Compound & Space group & Theory & Result \\
\hline
GaInAg2S4 & I-42m, #121 & hybrid DFT (HSE06) & calculated smallest valence-to-conduction band separation at the same k-point 1.53 eV; calculated Eg^SOC 1.51 eV \\
TaScLa2O7 & Imma, #74 & DFT (r2SCAN) & maximum phonon frequency 842 cm⁻¹; average phonon wavenumber 318 cm⁻¹; Debye temperature from the first moment of the phonon density of states 610 K; maximum phonon gap 37 cm⁻¹; ZPE 59.2 meV atom⁻¹; constant-volume specific heat (Cv, 298 K) 0.357 J/g·K \\
Ga7Au4Sc3 & C2/m, #12 & DFT (r2SCAN) & magnetic moment 0.0 μB per atom \\
Mo3RbSe3 & P63/m, #176 & DFT (r2SCAN) & CIE L* 67; redness (a*) 0.00; CIELAB b* -5; CIELAB chroma C* 5 \\
TiS5 & Cmcm & r²SCAN+D4 & daylight transmittance at a film thickness of 10 nm 35 %; width of the photon-energy range with indefinite permittivity 0.00 eV; CIELAB chroma C*ab 5; lightness L* 69; CIE a* -5; b* 1 \\
MnGeO4 & Pmn21, #31 & DFT (r2SCAN) & density 5.73 g/cm³; energy above the convex hull of competing phases 2 meV atom⁻¹; cohesive energy 4.99 eV per atom \\
V3BaO8 & P-1, #2 & hybrid DFT (HSE06) & largest unsigned sphere-projected magnetic moment among vanadium sites 0.78 μB \\
MgTe & F-43m & the study of doping limits (r²SCAN, against HSE06's band edges) & EC − EF at the n-type doping limit -0.12 eV; p-type dopability limit above the valence band edge 0.26 eV \\